HSE06+D3 gives C4H10F4SnS2 in P2_1/c a unit cell volume of 906.3 Å³ and a number of atoms in the cell of 84. HSE predicts that B2NP in Pmc21 has a cell volume of 68.55 Å³ and a number of atoms in the cell of 8. r2SCAN+rVV10 predicts that C20H28CuN10O8 in P-1 has a unit cell volume of 598.3 Å³, a number of formula units Z of 1 and a volume per atom of 8.930 Å³. mBEEF predicts that YAlB2O6 in R-3 has a unit cell volume (hexagonal axes, 30 atoms) of 293.4 Å³ and a volume per atom of 9.781 Å³.